DFT-r2SCAN run on Rh3Pt3B2 (space group #63) finished: resistivity times mean free path along worst axis = 21.9 ×10⁻¹⁶ Ω m²